First-principles data

At the DFT-r2SCAN level, the RuTe2Zr6(0001) surface (P-62m, No. 189) (Zr3Te2-terminated, with Zr3Ru beneath) shows a vacuum work function of 3.40 eV.

According to DFT-r2SCAN, the Ge2InSr5(101) surface (I4/mcm, No. 140) (terminated by a half layer of Sr, with a half layer of In, a half layer of Sr and Ge beneath) has a vacuum work function of 2.78 eV.